Calculations on MoZn4N4 in R-3m, #166 with r2SCAN meta-GGA yield a cell volume (hexagonal axes, 27 atoms) of 311.6 Å³.

Calculations on löllingite (FeAs2) with MACE-MPA-0 (machine-learned potential) yield a volume of the unit cell (6 atoms) of 89.30 Å³.

With PBE+U, we obtain for MnNaKO3 in Cmcm, #63 a volume of the conventional unit cell of 345.8 Å³ and a number of atoms in the cell of 24.

With PET-OMat-S (machine-learned potential), we obtain for SnNiCuAu in F-43m, #216 a unit cell volume (Z = 4) of 252.3 Å³ and a volume per atom of 15.77 Å³.

With MACE-MPA-0 (machine-learned potential), we obtain for TaScN2 in P63/mmc, #194 a unit cell volume of 86.70 Å³ and a number of formula units Z of 2.

Calculations on Mn2Co2Al3In in Fmmm with PET-OMat-S (machine-learned potential) yield a unit-cell volume of 422.5 Å³, a number of formula units Z of 4 and a volume per atom of 13.20 Å³.

With r2SCAN+D4, we obtain for BSeBr in Cc a cell volume of 312.2 Å³ and a number of atoms in the cell of 12.

Calculations on AuTa4 in I4/m, #87 with HISS yield a volume of the conventional unit cell (Z = 2) of 178.3 Å³ and a volume per atom of 17.83 Å³.

With r2SCAN+D4, we obtain for LiP in P3221 a unit cell volume of 96.06 Å³ and a number of formula units Z of 3.

Calculations on Ba3Nb2O8 in R-3m with r2SCAN meta-GGA yield a unit cell volume (hexagonal axes) of 829.9 Å³, a number of atoms in the cell of 39 and a volume per atom of 21.28 Å³.

With r2SCAN meta-GGA, we obtain for Ir3Nb2Mg in P4/mmm, #123 a conventional cell volume of 93.85 Å³ and a number of atoms in the cell of 6.

Calculations on Si2CGe in P63mc with DFT-LDA yield a cell volume (Z = 2) of 117.3 Å³.